Computed values

When C4H5NO3 (P212121) is calculated with r²SCAN+rVV10, the distance to the next valence band is 0.00 eV.
We ran r2SCAN on Ti2O(PO4)2 (C2/m) and found that its distance to the next valence band is 0.01 eV.
We ran r2SCAN on trigonal CsNa(NH2)2 (P3221, no. 154) and found that its distance to the next valence band is 0.00 eV.
When BaCaSe2 (R-3m) is calculated with r²SCAN+rVV10, the distance to the next valence band is 0.03 eV.